First-principles data

[GGA-PBEsol] AuBiF6 in Fm-3m (remark: doubtful: a missing or small moment may come from starting with too little spin, or none): lowest optical phonon frequency at Γ (imaginary shown as negative) = 36.06 cm⁻¹
[HISS] L21 InMnPd2: lowest optical phonon frequency at Γ (imaginary shown as negative) = 113.0 cm⁻¹
[PET-OMAD-S (machine-learned potential)] BeCd3S2Se2 in R3m: lowest optical phonon frequency at Γ (imaginary shown as negative) = 29.37 cm⁻¹
[GGA-PBEsol] Ba2STe in R3m: lowest optical phonon frequency at Γ (imaginary shown as negative) = 68.63 cm⁻¹, direction-averaged lattice contribution to the thermal conductivity at 300 K = 2.435 W/m-K, lattice contribution to the thermal conductivity normal to the c axis at 300 K = 2.322 W/m-K, c-axis phonon thermal conductivity κph at T = 300 K = 2.660 W/m-K, Tr(κL)/3 at 300 K with zero isotopic mass variance = 2.456 W/m-K